DFT results

We ran rSCAN on BaCaMg4Sb4 in P2/m, monoclinic and found that its unit cell volume is 306.4 Å³ and its number of atoms in the cell is 10.
When Na2USiO6 in P42/m is calculated with DFT-r2SCAN, the unit cell volume (Z = 2) is 268.4 Å³.